DFT results

[r2SCAN] LiCuSc2Te4 (I-42m, #121): unit cell volume (Z = 2) = 511.8 Å³, volume per atom = 31.99 Å³
[LDA] MoCu (P4/mmm): unit cell volume = 26.24 Å³, number of atoms in the cell = 2, volume per atom = 13.12 Å³